Calculated properties

* Co2IrPd (P21/m, monoclinic): PET-OMat-S (machine-learned potential) cell volume V (8 atoms) 105.2 Å³, volume per atom 13.15 Å³